PBEsol on HSE06 bands + spin-orbit coupling run on 2H-MoSe2, electrons in the conduction band finished: 300 K drift mobility = 160 cm²/Vs, weighted mobility (T = 300 K) = 450 cm²/Vs, diffusion coefficient D at 300 K = 4.1 cm²/s, momentum relaxation time at 300 K = 54 fs, percentage of resistivity due to acoustic-phonon scattering, rounded to the nearest 5 percent = 15, conductivity effective mass m*c at T = 300 K = 0.59 m_0